First-principles data

zinc-blende ZnS
functional: PBE+U+D3(BJ)
conventional cell volume (8 atoms): 156.7 Å³

Ta3SnPb2Se6 (P-62m)
functional: GGA-PBEsol
unit cell volume: 282.4 Å³
number of atoms in the cell: 12